Q: What does r2SCAN+U give for an interstitial zinc atom in HoY3Fe4Ge8O28 (P1) (remark: with the framework broken)?
A: The interstitial zinc binding energy is -0.53 eV.